Computed values

crystal  symmetry  system  theory  remark  result
Ba2Ag5Zn5  Pmmm, #47  -  r2SCAN  -  nearest neighbours (Ag–Zn) 2.74 Å; nearest neighbours (Ag–Ag) 2.90 Å; nearest neighbours (Ba–Ag) 3.27 Å
Mg4GeS5  R-3m, #166  -  HSE06  -  theoretical least direct gap 2.65 eV
CeBiO2Cl2  P4mm, #99  -  r2SCAN+U  -  field gradient Vzz (Bi) -10.2 ×10²¹ V/m²; field gradient's asymmetry (Bi) 0.01; quadrupole coupling size (Bi) 104 MHz; highest NQR line (Bi) 17.4 MHz; field gradient Vzz (O) 5.29 ×10²¹ V/m²; field gradient's asymmetry (O) 0.85
MgZn2Al2  I4/mmm, #139  -  r2SCAN  -  resistivity times mean free path along worst axis 29.0 ×10⁻¹⁶ Ω m²
TaW3SSe7  P3m1, #156  -  SCAN+rVV10  -  density of states within about 0.4 eV of the Fermi level 0.202 states/eV per atom
FeNi2  Pnma, #62  -  r2SCAN  -  field gradient Vzz (Fe) -0.96 ×10²¹ V/m²; field gradient's asymmetry (Fe) 0.78
Ba3In2MoO9  P-3m1  -  r2SCAN  -  distance to the next valence band 0.00 eV
InGaPSb  P222_1, #17  -  r2SCAN  -  bulk modulus 59 GPa
SnGeMoO6  P4_2nm, #102  -  r2SCAN and HSE06  -  largest longitudinal e 0.13 C/m²; largest longitudinal d 0.3 pC/N; largest shear d 1.0 pC/N; size of hydrostatic d 0.2 pC/N; largest longitudinal g 2.5 mV m/N; largest thickness coupling k2 0.0 %
SrP  P-62m, #189  -  HSE06+D3  -  net magnetic moment 0.0 μB/atom
NbFeRh6  P4/mmm, #123  -  r2SCAN  -  shear modulus 140 GPa; Young's modulus 357 GPa; Poisson ratio 0.27; density 11.4 g/cm³; hydrostatic bulk modulus 259 GPa; universal anisotropy index 0.51
B-vanadium pentoxide  -  temperature: 900, bands: hse06, carriers: electrons, doping: 19  strained cells' levels (r2SCAN, without spin-orbit coupling)  -  electrons' deformation potential 1.0 eV
CuGa  P6/mmm, #191  -  r2SCAN  -  width of hyperbolic range 0.00 eV; mean interband ε2 from 800 to 2500 nm 41
CeReB4 (100) surface  Pbam, #55  top layer B (out of CeReB), then B, CeRe (out of CeReB), B, B, B, B, CeReB, B, B, CeReB and B  r2SCAN  -  surface energy 2.6 J/m2
TiV2W  Immm, #71  -  r2SCAN  -  bulk modulus 189 GPa
Ta3S5  P1, #1  -  r2SCAN  -  nearest neighbours (Ta–S) 2.36 Å
CaMgAl4  F-43m, #216  neutral magnesium-on-aluminum antisite (MgAl), periodic cell with 48 atoms  optB88-vdW  -  density of states within about 0.4 eV of the Fermi level 0.527 states/eV per atom
Ca6Pd5Pt  Cmmm, #65  -  r2SCAN  -  mean interband ε2 from 800 to 2500 nm 41
Cr3VTe8  P-1, #2  -  r2SCAN+rVV10  -  formation energy -0.4 eV/atom
ZrAu2  -  (100) film, about 7 Å thick  PBEsol  -  work function 4.1 eV
YBi3Te6  P2_1/m, #11  -  HSE06  -  theoretical least direct gap 1.07 eV; theoretical band gap with spin-orbit coupling 0.12 eV; theoretical least direct gap with spin-orbit coupling 0.35 eV
Ba2Si5N8  Pmn2_1, #31  barium vacancy defect (VBa), 2a site (0, 0.12, 0), most favorable growth conditions for the defect  r2SCAN with HSE06 band edges  further charges may be stable  formation energy with Fermi level at valence band top (charge +2) 3.53 eV; formation energy with Fermi level at valence band top (charge 0) 4.40 eV; formation energy with Fermi level at valence band top (charge -1) 4.58 eV; formation energy with Fermi level at valence band top (charge -2) 5.78 eV
Ce2Ru2Al (010) surface  Cmce, #64  9.9 Å slab  HSE06  -  work function 2.4 eV
Hf6FeTe2  P-62m, #189  -  r2SCAN  -  nearest neighbours (Hf–Fe) 2.57 Å; nearest neighbours (Hf–Te) 2.95 Å
Rb2NaAgSe2  Ibam, #72  -  r2SCAN+rVV10  -  mean electron effective mass 0.24 m_e
Y2HfZn6  P6/mmm  -  r2SCAN  -  colour CIELAB (L*) 76; colour CIELAB (a*) 2; colour CIELAB (b*) 15; colour CIELAB (C*) 15
YFe10Si2  Immm  -  r2SCAN  -  resistivity times mean free path along worst axis 17.1 ×10⁻¹⁶ Ω m²; spin polarisation of current 61 %
CaZnPBr  R-3m, #166  -  r2SCAN+rVV10  -  electron mass (in the ab plane) 0.20 m_e; electron mass (along c) 14 m_e
Sr3CaTe4  Cmmm, #65  -  r2SCAN + SOC  -  valence spin splitting 0.00 meV; valence spin splitting coefficient α 0.00 eV Å; conduction spin splitting 0.00 meV; conduction spin splitting coefficient α 0.00 eV Å
ZrS2  P63mc  F on S's site, site 2a at 0 0 0.12, in the growth that favours it most  r2SCAN+rVV10 with HSE06 band edges  -  formation energy with Fermi level at valence band top (charge +1) -0.58 eV; formation energy with Fermi level at valence band top (charge 0) 1.18 eV
C14H14Cl2CuN2O  P21  -  r2SCAN+rVV10  -  electron mass (along b) 5.8 m_e
CoNi5As  P4/mmm, #123  -  r2SCAN  -  elastic constant (C11) 256 GPa; elastic constant (C12) 150 GPa; elastic constant (C13) 163 GPa; elastic constant (C33) 244 GPa; elastic constant (C44) 106 GPa; elastic constant (C66) 111 GPa